First-principles data

When CuAg₂Co (space group Pmm2, #25) is calculated with WC (remark: another spin order may be lower), the total spin moment per formula unit is 1.60 μB. We ran rSCAN on L12 NiPt₃ (remark: doubtful; other calculations of this phase find no net moment) and found that its magnetic moment is 1.70 μB per formula unit. When Nb₂TaHfS₂ (space group P4mm, #99) is calculated with MS2, the total magnetic moment is 0.00 μB per formula unit. We ran r²SCAN on HfAlLaSrO₆ (space group R3, #146) and found that its magnetic moment is 0.00 μB/formula unit. When orthorhombic germanium monosulfide is calculated with r²SCAN, the magnetic moment is 0.00 μB/formula unit. We ran r²SCAN on Pt₂FeV (space group P4/mmm, #123) (remark: doubtful; other calculations of this phase find no net moment) and found that its magnetic moment is 0.98 μB/formula unit. We ran LDA+SOC on AlCuPt₂Co₂ (space group P4mm, #99) (remark: another spin order may be lower) and found that its magnetic moment is 3.05 μB/formula unit. When RuScSr₂O₆ (space group Fm3̄m, #225) is calculated with r²SCAN (remark: not the ground state), the magnetic moment is 3.0 μB/formula unit.